First-principles data

| Formula | Symmetry | Method | Result |
|---|---|---|---|
| monoclinic Ca2MgB2O6 | #12 | DFT (r2SCAN) | mean phonon frequency ⟨ω⟩ for Ca atoms 200 1/cm; mean phonon frequency ⟨ω⟩ for Mg atoms 343 1/cm; mean phonon frequency ⟨ω⟩ for B atoms 913 1/cm; mean phonon frequency ⟨ω⟩ for O atoms 482 1/cm |
| rhombohedral Ir2NiCa7O12 | #155 | r²SCAN+U | phonon band center 301 1/cm; Debye temperature Θ_D based on the mean phonon frequency ⟨ω⟩ 578 K; largest gap in the phonon spectrum 25 1/cm; zero-point energy 56.0 meV per atom; specific heat at constant volume at 298 K 0.493 J g⁻¹ K⁻¹ |